First-principles data

formula	symmetry	case	method	net magnetization [μB/atom]
InRh₂Mn	P4/mmm	-1% biaxial strain in the (001) plane	AM05	1.10